Task: estimate the r2SCAN meta-GGA result for Zr₉Ni₁₁ (I4/m, no. 87).
Answer: real part ε1 of the complex permittivity for 633 nm light 3.5 and imaginary part of the dielectric function at 633 nm 19

Q: What does rev-vdW-DF2 give for HfZrMoS₆ (P3̄1c, no. 163)?
A: The spin polarisation in the vicinity of the Fermi level is 29.17 % and the highest spin magnetic moment among all atomic sites is 1.080 μB.

Task: estimate the r2SCAN meta-GGA result for Y6Rh5Cu (Cmmm).
Answer: zz component of the Cu electric-field-gradient tensor in its principal axis system 0.28 ×10²¹ V/m², (Vxx − Vyy)/Vzz at the Cu site 0.16, Cu quadrupolar coupling constant CQ (absolute value) 1.51 MHz and highest pure quadrupole resonance frequency of copper 0.757 MHz

Q: What does r²SCAN+rVV10 give for C₁₀H₁₆N₆NiO₆ (P2₁/c, no. 14)?
A: The DOS effective mass md* of the conduction band is 4.1 m_e, the effective density of states in the conduction band at 300 K is 2.1e+20 cm^-3, the energy separation to the next conduction band of the same spin is 0.00 eV, the absolute energy difference between the majority- and minority-spin conduction band edges is 0.07 eV, the DOS effective mass m*_DOS (holes) is 16 m_e and the effective density of states in the valence band at 300 K is 1.6e+21 cm^-3.

Q: What does PBE0 give for a S_N-Hf_Al pair in wurtzite aluminum nitride?
A: The (+2/+1) thermodynamic transition level above the valence band edge is 4.19 eV and the (+1/0) thermodynamic transition level above the valence band edge is 5.00 eV.

Q: What does r2SCAN meta-GGA give for Ti3Pt4Sb4 (I-42m)?
A: The 11 component of the elastic stiffness tensor in Voigt notation is 185 GPa, the 12 component of the elastic stiffness tensor in Voigt notation is 112 GPa, the 13 component of the elastic stiffness tensor in Voigt notation is 108 GPa, the 33 component of the elastic stiffness tensor in Voigt notation is 180 GPa, the 44 component of the elastic stiffness tensor in Voigt notation is 59.4 GPa and the 66 component of the elastic stiffness tensor in Voigt notation is 66.0 GPa.

Task: estimate the r2SCAN meta-GGA result for BaCuScSeS2 (Cmcm).
Answer: energy above the hull (EAH) 27 meV atom⁻¹, cohesive energy 4.88 eV atom⁻¹ and ρ_calc 4.76 g/cm3

Q: What does r2SCAN meta-GGA give for RbLaP₄O₁₂ (P2₁, no. 4)?
A: The per-atom electron population of the occupied Rb(4p) states is 6.0, the rubidium 4p band centre (filled states only, valence band top at zero) is -7.96 eV, the per-atom electron population of the occupied La(5d) states is 1.0, the lanthanum 5d band centre (filled states only, valence band top at zero) is -3.52 eV, the per-atom electron population of the occupied La(4f) states is 0.2 and the lanthanum 4f band centre (filled states only, valence band top at zero) is -2.24 eV.

Q: What does r²SCAN with HSE06 band edges give for the point defect S_Si in HP3-silicon disulfide (Δμ at the growth limit of lowest defect ΔHf)?
A: The E_f(q = -4, EF = E_VBM) is 15.99 eV.

Q: What does Boltzmann equation in r²SCAN+U give for stranskiite (CuZn₂(AsO₄)₂) (remark: without scattering by spins)?
A: The κ_lat anisotropy ratio (max/min) at 300 K from BTE calculations using r2SCAN with a Hubbard U correction is 2.05, the smallest eigenvalue of the κ_lat tensor (r2SCAN+U, T = 300 K) is 3.70 W/(m·K) and the orientation-averaged phonon thermal conductivity at T = 300 K from r²SCAN+U Boltzmann transport calculations is 5.80 W/(m·K).

Q: What does r²SCAN+U give for K₅Fe₇O₁₃ (F23, no. 196)?
A: The E_f is -1.69 eV atom⁻¹.

Q: What does r²SCAN+rVV10 give for RbTlMnSe₂ (C2/m, no. 12)?
A: The closest Mn–Se contact distance is 2.53 angstrom, the closest Tl–Se contact distance is 2.91 angstrom and the closest Rb–Se contact distance is 3.42 angstrom.

Task: estimate the r²SCAN+U result for vanadium dioxide (VO₂) (Pnma, no. 62).
Answer: CBM effective mass 1.50 m_e

Q: What does r²SCAN+rVV10 with HSE06 band edges give for In vacancy in ScInS3 (Cmc21)?
A: The (-1/-3) thermodynamic transition level above the valence band edge is 1.45 eV and the (-1/-3) thermodynamic transition level below the conduction band edge is 1.23 eV.

Task: estimate the HSE06 + spin-orbit coupling result for electrons in Sr4Hf3ZrO12 (P-1).
Answer: S at carrier concentration 1e+18 cm⁻³ and T = 600 K -614 μV/K, S at carrier concentration 1e+19 cm⁻³ and T = 600 K -418 μV/K, S at carrier concentration 1e+20 cm⁻³ and T = 600 K -238 μV/K and S at carrier concentration 1e+21 cm⁻³ and T = 600 K -99 μV/K

Task: estimate the r²SCAN+U shifted to the HSE06 gap result for LiZn2V3O8 (C2/c).
Answer: refractive index along a* (λ = 589 nm) 2.17, refractive index n along [010] at λ = 589 nm 2.63 and refractive index along the c axis at 589 nm 3.15

Experimentally, CsK2Sb (Fm-3m) has a band gap of 1.0 eV (cubic, p-type photocathode).
Q: What does GW (G₀W₀@r²SCAN) give for cesium potassium antimonide (CsK₂Sb) (Fm3̄m, no. 225)?
A: The calculated band gap is 2.23 eV.

Task: estimate the r²SCAN+rVV10 shifted to the HSE06 gap result for BP₂H₅ (P1, no. 1).
Answer: refractive index (589 nm, nearly ⊥ ab plane) 1.93, refractive index for 589 nm light polarised at an angle of 11° to the b-axis 2.03 and refractive index for 589 nm light polarised at an angle of 23° to the a-axis 2.18

Q: What does r2SCAN meta-GGA give for the interface between Nb₃Pt and O-terminated diamond(111)?
A: The interfacial energy per unit area (γ_int) is -4.03 J/m^2.

Task: estimate the DD-RSH-CAM result for S on Zn's site in 4H-ZnS (P63mc) (site 2b at 1/3 2/3 0.25).
Answer: photoluminescence linewidth at 300 K for recombination of a valence-band hole with the defect in charge state -1 0.60 eV

Task: estimate the r2SCAN meta-GGA result for BaPdPtSn₂ (P4/nmm, no. 129).
Answer: absorption cross section per particle volume (C_abs/V) for a small sphere immersed in water, 400 to 700 nm 31 μm²/μm³ and absorption cross section per particle volume (C_abs/V) for a small sphere immersed in water, 700 to 1350 nm 5.2 μm²/μm³

Task: estimate the r²SCAN shifted to the HSE06 gap + spin-orbit coupling result for GeSbTe3 (R-3).
Answer: calculated blueshift of the absorption onset from the bandgap 0.00 eV, E_onset (direct absorption, α = 10/μm) 1.25 eV, direct absorption coefficient at 589 nm 57 per μm and η_max of an ideal 0.5 μm thick solar cell (direct transitions only) 7.6 %

Q: What does PET-OMAD-S+D3(BJ) (machine-learned potential) give for a 2D slab of Sb₂S₂Te (bilayer, 180° twist, S on top of S)?
A: The interlayer binding energy of the bilayer is 0.339 J/m^2.

Q: What does r2SCAN meta-GGA give for ordered In₀.₂₅Al₀.₇₅As (P4̄3m, no. 215)?
A: The Bader volume averaged over In sites is 22.3 Å3, the Bader volume averaged over Al sites is 7.6 Å3 and the Bader volume averaged over As sites is 37.0 Å3.